1. Ag1 Se5 Y6 in C2/m, no. 12: r2SCAN D(EF) 0.39 per eV per atom
2. LiAcFeH6 in P3m1, -1.5% uniaxial strain along [0001]: PBEsol strain energy 0.674 meV per atom, applied uniaxial stress (σ > 0 for tension) -1.343 GPa
3. Ni7 Pd1 in R-3m, no. 166, (11-20) face, 6.3 Å thin film: r2SCAN density of electronic states g(E) within roughly 0.2 eV on either side of the Fermi level 1.248 states/eV per atom, spin polarization near the Fermi level -74.05 %, largest local magnetic moment (spin contribution) 0.940 μ_B
4. Cl9 Mg2 Rb3 Sn1 in P-3m1, no. 164: HSE06 calculated band gap 4.0 eV
5. LiC2HO4·H2O in P1: r2SCAN convex hull distance ΔE_hull 54 meV per atom, cohesion energy 4.76 eV per atom, crystallographic density Dx 1.88 g/cm3
6. FeV3O8 in Cm, (010) surface, ending in FeV3O8 over FeV3O8, from the bulk band edges: r²SCAN+U surface electron affinity (EA) 4.8 eV
7. Ag1 Bi1 Ga2 Te2 in I-4m2, no. 119: r2SCAN lowest q = 0 optical phonon frequency ν_opt (minus sign if imaginary) 30.99 cm⁻¹
8. C14H20FNOS in P21: r²SCAN+rVV10 absolute value of the nuclear quadrupole coupling constant of nitrogen 5.79 MHz, highest N NQR frequency 4.44 MHz, EFG Vzz (S) -20.3 ×10²¹ V/m², S quadrupolar asymmetry parameter ηQ 0.45, absolute value of the nuclear quadrupole coupling constant of sulfur 34.0 MHz, highest S NQR frequency 17.6 MHz
9. Co1 La1 Zn3 in Pm-3m, no. 221, at 15 GPa: PBEsol+DMFT maximum PM-phase persistent d-shell moment 0.217 μ_B, largest instantaneous d-shell moment m_inst 1.272 μ_B, m*/m_band 1.220
10. MgSn2O5 in Cmcm, Fe on Sn's site: r²SCAN with HSE06 band edges (remark: further charges may be stable) emission bandwidth at room temperature for hole capture by a center of charge -1 0.58 eV
11. Al2 O6 Pb1 Zr1 in R32, no. 155: SevenNet-0 (machine-learned potential) mean atomic volume 11 A^3/atom
12. Imma Zn2SnO4(100) [spinel (110)] on F-43m HfPdSn(110): r²SCAN+rVV10 with HSE06 band edges barrier height for holes going from Zn2SnO4 to HfPdSn -2.34 eV, barrier height for electrons going from HfPdSn to Zn2SnO4 -0.11 eV